{"compound": "PbEuTe2", "space_group": "#123", "method": "hybrid DFT (HSE06)", "computed band gap [eV]": 1.33}
{"compound": "RhNiP(10-10)", "space_group": "#189", "system": "film thickness 15.3 Å", "method": "DFT (r2SCAN)", "mean distance to the nearest neighbour [Å]": 2.255, "distance between the film's outermost nuclei [Å]": 13.92, "shortest distance between two atoms [Å]": 2.190}
{"compound": "K3TmNb2O8", "space_group": "P-3m1", "method": "DFT (r2SCAN)", "nearest neighbours (Nb–O) [Å]": 1.79, "nearest neighbours (Tm–O) [Å]": 2.21, "nearest neighbours (K–O) [Å]": 2.49}
{"compound": "MgCdSSe", "space_group": "#25", "method": "hybrid DFT (HSE06)", "computed band gap [eV]": 2.63}
{"compound": "L12 VPt3", "system": "under uniaxial strain of +3% in the [001] direction, other dimensions fixed", "method": "MEAM (force field)", "remark": "without LO-TO splitting", "top optical phonon [cm⁻¹]": 257}
{"compound": "YZn (110)/Cu (110) junction, fit 4", "method": "r2SCAN+rVV10", "work of separation [J/m²]": 2.88, "shortest distance across [Å]": 2.39, "contact potential [eV]": -0.823}
{"compound": "YAsS3", "space_group": "Ama2", "system": "at 300 K", "method": "r2SCAN+rVV10", "frequency below which heat is carried in 100 nm grains (50%) [cm-1]": 46, "frequency below which heat is carried in 100 nm grains (90%) [cm-1]": 160}
{"compound": "CsNiPdF5", "space_group": "Imma", "method": "r2SCAN+U", "shear modulus [GPa]": 16.5, "Young's modulus [GPa]": 44.6, "Poisson ratio": 0.35, "density [g/cm³]": 5.07, "hydrostatic bulk modulus [GPa]": 41.6, "universal anisotropy index": 4.2}
{"compound": "Rh2Si on Si(110)", "method": "r2SCAN with HSE06 band edges", "electron barrier [eV]": 0.566, "hole barrier [eV]": 0.553}
{"compound": "BaLaAgS3", "space_group": "#63", "method": "r2SCAN+rVV10", "bulk modulus [GPa]": 52}
{"compound": "VFeRuIr", "space_group": "#47", "method": "DFT (r2SCAN)", "field gradient Vzz (Ru) [×10²¹ V/m²]": 6.53, "field gradient's asymmetry (Ru)": 0.93, "quadrupole coupling size (Ru) [MHz]": 72.6, "highest NQR line (Ru) [MHz]": 19.4}
{"compound": "HfSiS/1L-HfS2 contact", "method": "r2SCAN+rVV10 with HSE06 band edges", "remark": "this method failed a lab check: a barrier's change between two contacts, against spectra", "electron barrier [eV]": 0.267, "hole barrier [eV]": 1.786}
{"compound": "Pt4S3Se5", "space_group": "P3m1", "system": "+3% biaxial strain in the (0001) plane", "method": "DFT-LDA", "density of states within about 0.4 eV of the Fermi level [states/eV per atom]": 0.274}
{"compound": "Rh2PtSn", "space_group": "R-3m", "system": "(10-11) surface", "method": "DFT (r2SCAN)", "work function [eV]": 4.78}
{"compound": "Cs5Nb2S4Cl9", "space_group": "#71", "method": "r2SCAN+SOC", "undoped Seebeck coefficient (a, 900 K) [μV/K]": 320, "undoped Seebeck coefficient (c, 900 K) [μV/K]": 115}
{"compound": "ScHfBi", "space_group": "I4/mmm", "method": "DFT (r2SCAN)", "unscreened plasma energy of free electrons [eV]": 3.51, "least unscreened plasma energy over polarisations [eV]": 2.79, "lowest plasmon [eV]": 15.14, "sunlight absorbed by an opaque piece [%]": 50, "daylight through a 10 nm film [%]": 39, "width of hyperbolic range [eV]": 0.00}